crystal	symmetry	method	remark	magnetic moment [μB per formula unit]
CuPtRuTi	Pmmm	DFT (r2SCAN)	-	0.5
CuZn2BO4	I-42m	hybrid DFT (HSE06)	-	0.00
Ca₄Fe₉O₁₇	P1	r2SCAN+U+rVV10	-	14.00
AsFe₂	P4/nmm	DFT (LDA)	other calculations of this phase find no net moment	3.04
GaIr₃	I4/mmm	DFT (r2SCAN)	-	0.00
Zr2V3Ni	P63/mmc	DFT (r2SCAN)	-	0.00
B₄Zr₃	Immm	DFT (r2SCAN)	-	0.25
FeO₈RbSn₃	Cm	PBE+U	-	0.00
AcCuO₆Pu	C2	r2SCAN+U	-	0.00
Br₃Mn	C2/m	DFT (r2SCAN)	-	0.00
Cs₂P₂Si	Ibam	HSEsol	-	0.00
KPZn	P6₃/mmc	r2SCAN+rVV10	-	0.00
YHf2N2	R-3m	DFT (r2SCAN)	-	0.00
AuGaV	C2/m	DFT (r2SCAN)	-	0.00
Sn2BiF	P4/nmm	r2SCAN+rVV10	-	0.00
Al₃LaNi₂	Cmcm	DFT (r2SCAN)	-	0.00
Cd5Zn(OH)S5Cl	P21/m	HSE06+D3	-	0.00
Nd2Rh2Al	C2/c	DFT (r2SCAN)	4f moments left out	0.00
Hf₂₆N₃₅	C2/m	DFT (r2SCAN)	-	0.00
AsSSbTe₂	R3m	rev-vdW-DF2	-	0.00
AgAlHgI₆	Fdd2	r2SCAN+D4	-	0.00
HgSe	I4₁/acd	r2SCAN+rVV10	-	0.00
VPd3	Pm-3m	AM05	other calculations of this phase find no net moment	1.23
Cu₄PdSnZn₂	R3m	DFT (r2SCAN)	-	0.00
ScO	Fm-3m	DFT (r2SCAN)	-	0.00
O₄SiSn	I4₁/amd	hybrid DFT (HSE06)	-	0.00
Cl₆CrW	R3̄	HISS	not the ground state	0.00
AgNi₃O₁₂V₄	C2/m	PBE+U	another spin order may be lower	1.0
PdPt₃V₁₂	Pmmm	DFT (r2SCAN)	-	0.00
Bi₂CaO₉Ta₂	Cmc2₁	hybrid DFT (HSE06)	-	0.00
Se₆Sn₂V	P3̄m1	r2SCAN+rVV10	another spin order may be lower	1.15
LiSi3BO8	P-1	DFT (r2SCAN)	-	0.00